Calculations on V5MoFe4 (P4/mmm) with DFT (r2SCAN) yield a reflectivity at 450 nm of 54 %, a reflectivity at 550 nm of 54 %, a reflectivity at 633 nm of 54 % and a reflectivity at 650 nm of 53 %.

Calculations on Sr2IrPt3As4 (P-4m2) with DFT (r2SCAN) yield a strontium electric field gradient (Vzz) of 0.37 ×10²¹ V/m², a Sr quadrupolar asymmetry parameter ηQ of 0.68, a Sr quadrupolar coupling magnitude of 2.73 MHz and a highest NQR transition frequency for Sr of 0.437 MHz.

With DFT (r2SCAN), we obtain for Sr2YZn6 intermetallic (P6/mmm) a Bader partial charge averaged over Sr sites of 1.33 e, a Bader partial charge averaged over Y sites of 1.65 e and a Bader partial charge averaged over Zn sites of -0.72 e.

With r²SCAN+rVV10, we obtain for the Mo(110)/Sr2TiO4(001) (K2NiF4 type) interface an interfacial distance of 2.44 Å.

Calculations on CaScAl (P63/mmc) with DFT (r2SCAN) yield a calcium electric field gradient (Vzz) of 0.04 ×10²¹ V/m², a scandium electric field gradient (Vzz) of 0.64 ×10²¹ V/m², a Sc quadrupolar asymmetry parameter ηQ of 0.00, a Sc quadrupolar coupling magnitude of 3.41 MHz, a highest NQR transition frequency for Sc of 0.730 MHz and an aluminum electric field gradient (Vzz) of 1.53 ×10²¹ V/m².

Calculations on indium gallium arsenide (InGa6As7) (R3) with DFT (PBEsol) yield a ΔHf of -0.3 eV atom⁻¹.

With DFT (r2SCAN), we obtain for Mn2TaGe (I4/mmm) a closest Mn–Mn contact distance of 2.68 Å and a nearest-neighbour Ta–Ge distance of 2.68 Å.

With DFT (PBEsol), we obtain for Y2C3N6 (C2/m) (biaxially strained by +1.2% in the (001) plane) a low-frequency dielectric constant of 11.

Calculations on platinum cadmium phosphide (Pt5CdP) (P4/mmm) with DFT (r2SCAN) yield an imaginary part of the dielectric function at 633 nm of 29.

Calculations on GaB2N2P (I-4m2) (-0.5% biaxial strain in the (110) plane) with DFT (r2SCAN) yield an atomic volume of 10 Å³ per atom.

Calculations on In2GeS (I-42d) with DFT-LDA yield an atomic volume of 27 Å³ per atom.

With DFT (r2SCAN), we obtain for TaNb3Mo8 intermetallic (Immm) a ΔHf of -0.1 eV atom⁻¹.

With r²SCAN+rVV10, we obtain for NbSe2S (P21/m) a ρλ figure of merit along the worst transport axis of 93.9 ×10⁻¹⁶ Ω m².

Calculations on the Ru(0001)/monolayer MoSi2N4 contact with r²SCAN+rVV10 yield an unrelaxed work of adhesion of 0.503 J/m2, an interlayer distance of 3.096 Å, a WF of the contact of 4.998 eV and an E_vac(with sheet) − E_vac(without sheet) of -1.183 eV.

Calculations on RbKUF6 (P-31c) with r²SCAN+U yield a Bader partial charge averaged over Rb sites of 0.93 e, a Bader partial charge averaged over K sites of 0.91 e, a Bader partial charge averaged over U sites of 2.82 e and a Bader partial charge averaged over F sites of -0.78 e.

With DFT (r2SCAN), we obtain for Gd-155 Mossbauer data on gadolinium indium germanide (Gd2InGe2) (P4/mbm) a δ(Gd) relative to the SmPd3 source of 0.56 mm/s, an eQV_zz(Gd) of 4.42 mm/s, a gadolinium electric field gradient (Vzz) of 10.0 ×10²¹ V/m² and a Gd quadrupolar asymmetry parameter ηQ of 0.46.

Calculations on francium silver chloride (Fr2AgCl5) (I4mm) with r²SCAN+rVV10 yield an E_hull of 60 meV atom⁻¹, a density of 4.52 g cm⁻³ and a DFT+SOC formation energy of -1.412 eV atom⁻¹.

With DFT (r2SCAN), we obtain for CuGe2P3 (Cc) an avg. on-site spring constant k of Cu of 118 N/m, an avg. on-site spring constant k of Ge of 203 N/m and an avg. on-site spring constant k of P of 196 N/m.

Calculations on amorphous Ge16As9Si7Se68 with r²SCAN+rVV10 (remark: a learned potential made the glass) yield a density of 3.98 g cm⁻³.

With hybrid DFT (HSE06), we obtain for interstitial H in La2NBr2F (Ibam) a transition level (+/-) above Ev of 2.86 eV and a transition level (+/-) below Ec of 0.91 eV.

With hybrid DFT (HSE06), we obtain for lithium oxide (LiO) (P42/mnm) (uniaxial strain ε = +0.8% along [100]) a unit-cell parameter c of 3.398 Å, a density of 1.965 g cm⁻³, a nearest-neighbor distance averaged over all atoms of 1.694 Å, a shortest Li nearest-neighbour distance of 1.907 Å, a distance from Li to its farthest first-shell neighbor of 1.921 Å and a mean transverse normal strain of -0.365 %. In experiments on unstrained LiO (hexagonal, P63/mmc), the density is 2.31 g/cm³ (298 K).

With PET-OMat-S (machine-learned potential), we obtain for Au5Pd intermetallic (P4/mmm) a Voigt–Reuss–Hill shear modulus of 16.26 GPa, an aggregate Young's modulus Y (VRH) of 46.97 GPa, an elastic tensor component C11 of 151.4 GPa, an elastic tensor component C12 of 129.4 GPa, an elastic tensor component C13 of 138.3 GPa and an elastic tensor component C33 of 152.5 GPa.

With DFT (r2SCAN), we obtain for manganese silicide (Mn5Si) (Amm2) a modulus of rigidity (G) of 68.5 GPa, a Young modulus of 165 GPa, a Poisson's ratio of 0.21, a density of 6.35 g cm⁻³, a K of 92.9 GPa and a universal elastic anisotropy index of 1.3.

With DFT (r2SCAN), we obtain for KP4N7 (Pnma) (at 300 K) a κL along a of 9.4 W m-1 K-1, a κL,b of 8.9 W m-1 K-1 and a phonon thermal conductivity parallel to c of 12 W m-1 K-1.